Simulation summary

r2SCAN+rVV10 run on AgMnF₉ [P3̄] finished: unit cell volume (22 atoms) = 264.0 Å³